When K4Cu2Te2S (I-42m) is calculated with r2SCAN, the density is 3.38 g/cm³, the energy above competing phases is 163 meV/atom and the cohesive energy is 2.85 eV/atom. When SnSe2 (Fd-3m) is calculated with r2SCAN + SOC, the r2SCAN gap with the coupling is 0.57 eV. In experiments on SnSe2 (CdI2 type, P-3m1), the band gap is 1.03 eV (single crystal, 77 K, indirect, forbidden transitions, phonon energy ignored, optical absorption edge). When TlBa6I5 (C2/m) is calculated with r2SCAN+rVV10, the resistivity times mean free path along worst axis is 46.1 ×10⁻¹⁶ Ω m². We ran PET-OMat-S (machine-learned potential) on LiB (P63/mmc) (remark: without LO-TO splitting) and found that its highest zone-center phonon frequency is 1335 cm⁻¹. We ran PBEsol on the (112) surface of IrPt3Si2 (P-4m2) and found that its surface energy is 2.1 J/m². When Mg3Zn2 (Immm) is calculated with r2SCAN, the electrons per atom (filled shells, Zn 3d) is 10 and the band centre from the Fermi level (filled shells, Zn 3d) is -7.69 eV. When Ba3InNb2O9 (P-3m1) is calculated with r2SCAN, the electrons per atom (filled shells, Nb 4d) is 2.7, the band centre from the Fermi level (filled shells, Nb 4d) is -6.11 eV, the electrons per atom (filled shells, O 2p) is 5.0 and the band centre from the Fermi level (filled shells, O 2p) is -5.26 eV. When K2Cu2PdCl6 (C2/m) is calculated with r2SCAN+rVV10 shifted to the HSE06 gap, the refractive index at 589 nm (along a) is 1.90, the refractive index at 589 nm (perpendicular to the ab plane) is 2.82 and the refractive index at 589 nm (along b) is 3.88. When a-Y21.6Si11Al5.3O62.2 is calculated with r2SCAN+rVV10 (remark: a learned potential made the glass), the density is 4.205 g/cm³, the Young's modulus is 105.209 GPa, the mean coordination of the cations is 5.456, the mean bond length is 2.109 Å and the formation energy is -3.534 eV/atom. When SiO2 (P6322) is calculated with TASK, the median energy of the optical transitions is 17.24 eV. We ran AMSET (on r2SCAN's bands) on monoclinic PbCrO4 (light: 405, lifetime: 1, gap: HSE06, bands: semilocal) and found that its mobility of electrons in the cell is 1.9 cm²/(V s) and its mobility of holes in the cell is 2.9 cm²/(V s). When Ba4RhAg (C2/c) is calculated with r2SCAN, the mean Bader basin volume (Ba) is 37.2 Å³, the mean Bader basin volume (Rh) is 47.6 Å³ and the mean Bader basin volume (Ag) is 52.0 Å³. When BaBO3 (P1) is calculated with G0W0+BSE, the binding energy of the lowest direct exciton is 3.294 eV and the refractive index at 589 nm with excitons is 1.750. We ran r2SCAN on MgTi2ON2 (I4/mmm) and found that its formation energy is -2.3 eV per atom. We ran HSE06 on a scandium substitutional on silicon in a-SiN1.333 (mean of the individual site values) (remark: this method missed its lab check in oxides; a learned potential made the glass; only 3 of 6 sites gave a value) and found that its vertical level above valence band (charge 0 to -1) is 1.64 eV and its vertical level below conduction band (charge 0 to -1) is 2.63 eV. When ScCo2GeC (Cmcm) is calculated with r2SCAN (remark: metallic, and in good metals electrons carry most of the heat), the bulk over shear modulus is 2.39, the longitudinal sound speed is 6.53 km/s, the transverse sound speed is 3.38 km/s, the mean sound speed is 3.79 km/s, the Debye temperature is 486 K and the minimum lattice thermal conductivity is 1.4 W/(m K).